Cs₃Sc₂US₆ [C2/m, no. 12] by r²SCAN+rVV10 => average atomic basin volume of cesium from Bader analysis 33.8 Å^3, average atomic basin volume of scandium from Bader analysis 10.7 Å^3, average atomic basin volume of uranium from Bader analysis 21.0 Å^3, average atomic basin volume of sulfur from Bader analysis 30.3 Å^3
K₇BaLu₂B₁₅O₃₀ [R32, no. 155] by r²SCAN => average atomic basin volume of potassium from Bader analysis 20.5 Å^3, average atomic basin volume of barium from Bader analysis 26.5 Å^3, average atomic basin volume of lutetium from Bader analysis 12.4 Å^3, average atomic basin volume of boron from Bader analysis 1.6 Å^3, average atomic basin volume of oxygen from Bader analysis 17.1 Å^3